- tetragonal Ti₄N₅ (titanium nitride) in I4/m, no. 87, compare: mixture: PBEsol against the same mixture relaxed again E(compound) − E(competing-phase mixture) in PBEsol 68 meV per atom
- monoclinic Cu₂ScO₄ (copper scandium oxide) in C2/c, no. 15, compare: mixture: PBEsol against the same mixture relaxed again E(compound) − E(competing-phase mixture) in PBEsol -5 meV per atom